{"formula": "Y5Ru2Ga intermetallic", "sg": "#140", "xc": "DFT-r2SCAN", "first-neighbor distance r(Y–Ru) [Å]": 2.83, "first-neighbor distance r(Y–Ga) [Å]": 3.23}
{"formula": "titanium iron germanide TiFe6Ge6", "sg": "#191", "xc": "DFT-r2SCAN", "mean vibrational frequency [cm⁻¹]": 197, "Debye temperature from the first moment of the phonon density of states [K]": 378, "largest frequency gap in the phonon band structure [cm⁻¹]": 0, "ZPE [meV/atom]": 36.6, "specific heat at constant volume at 298 K [J g⁻¹ K⁻¹]": 0.365}
{"formula": "SnB4O7", "sg": "Pmn21", "case": "Sb on Sn's site", "xc": "r2SCAN with HSE06 band edges", "remark": "further charges may be stable", "ZPL energy for hole capture by the 0 charge state [eV]": 3.24, "lattice relaxation energy for hole capture by the 0 charge state [eV]": 1.13, "average vibrational quantum for hole capture by a center of charge 0 [meV]": 81, "lower limit on the Huang–Rhys factor for hole capture by a center of charge 0": 13.8, "classical barrier height E_b for nonradiative h⁺ capture at q = 0 [eV]": 0.99, "PL peak position for radiative hole capture by the 0 charge state [eV]": 2.12}
{"formula": "Cs2HPO4·2H2O", "sg": "#14", "xc": "DFT-r2SCAN", "effective mass of holes at 9° to the bc-plane normal [mₑ]": 40}
{"formula": "barium bismuth oxide Ba4Bi3O10", "sg": "#139", "xc": "DFT-r2SCAN", "pressure coefficient of the highest-frequency mode [cm-1/GPa]": 5.6, "−d ln ω_max/d ln V": 1.22, "minimum Grüneisen coefficient of vibrational modes with wavenumbers of at least 50 cm-1": -0.1, "bulk modulus B [GPa]": 108}
{"formula": "Mg8InGa2", "sg": "P-1", "xc": "DFT-r2SCAN", "average Bader volume of Mg [Å3]": 11.5, "average Bader volume of In [Å3]": 47.4, "average Bader volume of Ga [Å3]": 45.8}
{"formula": "barium tin oxide Ba3Sn2O7", "sg": "#139", "case": "vacancy on the tin sublattice, at the allowed chemical potentials that minimize its formation energy", "xc": "r2SCAN with HSE06 band edges", "defect formation energy of the +4 charge state for E_F at the valence band edge [eV]": 2.68, "defect formation energy of the +3 charge state for E_F at the valence band edge [eV]": 2.91, "defect formation energy of the +2 charge state for E_F at the valence band edge [eV]": 3.77, "defect formation energy of the +1 charge state for E_F at the valence band edge [eV]": 4.73, "defect formation energy of the 0 charge state for E_F at the valence band edge [eV]": 5.91, "defect formation energy of the -1 charge state for E_F at the valence band edge [eV]": 7.44}
{"formula": "Cd/CdSe(000-1) contact", "xc": "DFT-r2SCAN", "areal energy density of the interface [J m⁻²]": 0.302}